## Li2MnSnO4 (space group Pc)
r2SCAN results
e<sub>33</sub>,max: 1.30 C/m2
largest d<sub>33</sub> over all crystal orientations: 24.1 pC/N
largest shear piezoelectric strain constant: 29.6 pC/N
hydrostatic charge constant (d<sub>h</sub>): 3.5 pC/N
maximum effective transverse piezoelectric coefficient e<sub>31</sub>,f: 1.27 C/m2